Computed values

compound; symmetry; case; theory; remark; result
monoclinic BiSbSeTe2; Cm, #8; ultrathin sheet, thickness of 2 layers; PET-OMat-S+D3(BJ) (machine-learned potential); -; cleavage energy 0.4 J/m²
hexagonal BaZnBO3F; P-6, #174; B vacancy; r2SCAN with HSE06 band edges; further charges may be stable; "zero phonon line (hole capture at charge 0) 2.76 eV; relaxation energy (hole capture at charge 0) 2.40 eV; mean phonon energy (hole capture at charge 0) 30 meV; lower bound on the Huang Rhys factor (hole capture at charge 0) 80.5; classical barrier to nonradiative capture (hole capture at charge 0) 0.01 eV"
trigonal CoBi2O6; P321, #150; -; r2SCAN+U; -; "electrons per atom (filled shells, Bi 6s) 1.3; band centre from the Fermi level (filled shells, Bi 6s) -9.45 eV; electrons per atom (filled shells, Bi 6p) 1.1; band centre from the Fermi level (filled shells, Bi 6p) -5.09 eV; electrons per atom (filled shells, Co 3d) 7.1; band centre from the Fermi level (filled shells, Co 3d) -2.96 eV"
rhombohedral GaSi3C3N (11-20) surface; R3m, #160; -; DFT-r2SCAN; -; surface energy 2.8 J/m²
P-3m1 CaMg2Bi2(0001) on F-43m InAs(110); -; -; r2SCAN+rVV10; -; "work of separation 0.73 J/m²; shortest distance across 2.56 Å"
BaC2; C2/c; electrons; r2SCAN + SOC; -; "Seebeck coefficient at 600 K (doping 1e+18 per cm³) -525 μV/K; Seebeck coefficient at 600 K (doping 1e+19 per cm³) -329 μV/K; Seebeck coefficient at 600 K (doping 1e+20 per cm³) -148 μV/K"
P4_12_12 SiO2(001)/Fm-3m NaI(100) interface; -; -; r2SCAN+rVV10 with HSE06 band edges; -; "valence offset (film less substrate) -2.77 eV; conduction offset (film less substrate) 0.322 eV"
orthorhombic chromium monoboride; -; -; DFT-r2SCAN; without LO-TO splitting; highest zone-center phonon frequency 827 cm⁻¹
tetragonal ordered Mg0.5Zn0.5O; I-42d, #122; -; DFT-r2SCAN; -; "electron mass (in the ab plane) 0.31 m_e; electron mass (along c) 0.31 m_e"
monoclinic hafnium triselenide; P2_1/m, #11; -; HSE06 + SOC; -; "undoped Seebeck coefficient (best conducting, 600 K) -736 μV/K; undoped Seebeck coefficient (best conducting, 900 K) -572 μV/K; undoped Seebeck coefficient (second, 600 K) 761 μV/K; undoped Seebeck coefficient (second, 900 K) 559 μV/K; undoped Seebeck coefficient (third, 600 K) 55 μV/K; undoped Seebeck coefficient (third, 900 K) 115 μV/K"
hexagonal Ta4CuSe8; P6_3/mmc, #194; -; DFT-r2SCAN; -; states at the Fermi level 0.37 per eV per atom
tetragonal manganese tantalate; P4_2/mnm, #136; for T = 600 K; r2SCAN+U; -; "frequency below which heat is carried (50%) 69 cm-1; frequency below which heat is carried (90%) 264 cm-1"
tetragonal SnIn2Ti5; I4/mmm, #139; -; DFT-r2SCAN; -; bulk modulus 106 GPa
orthorhombic Hg2NaF5; Cmcm, #63; -; r2SCAN shifted to the HSE06 gap; -; "onset of direct absorption at 1 per μm 4.22 eV; computed onset above band gap 1.01 eV; onset of direct absorption at 10 per μm 5.01 eV; direct absorption at 589 nm 0.00 per μm; efficiency of an ideal solar cell 0.5 μm thick by direct absorption 0.2 %"
monoclinic MnCo2Te6; C2/m, #12; -; r2SCAN+rVV10; -; "states at the Fermi level per eV per atom of its element (Co 3d) 0.42; states at the Fermi level per eV per atom of its element (Mn 3d) 0.15; states at the Fermi level per eV per atom of its element (Te 5s) 0.006; states at the Fermi level per eV per atom of its element (Te 5p) 0.32"
orthorhombic CuCoVNb5; Pmm2, #25; -; PET-OMat-S (machine-learned potential); -; "shear modulus (Hill average) 64.25 GPa; Young's modulus (Hill average) 170.9 GPa; Poisson's ratio (Hill average) 0.330; longitudinal speed of sound in a polycrystal 5.540 km/s; transverse speed of sound in a polycrystal 2.792 km/s; elastic Debye temperature 369.4 K"